## rhombohedral ZrNi₉In₂ (space group R3̄m)
r²SCAN results
magnitude of e²qQ/h at the In site: 24.8 MHz
highest pure quadrupole resonance frequency of indium: 4.13 MHz

## orthorhombic Mn₂AlSi (space group Pmmm)
r²SCAN results
magnitude of e²qQ/h at the Al site: 7.25 MHz
highest pure quadrupole resonance frequency of aluminum: 2.10 MHz
principal component of the electric field gradient at the silicon site: 2.76 ×10²¹ V/m²
EFG asymmetry parameter η at the Si site: 0.88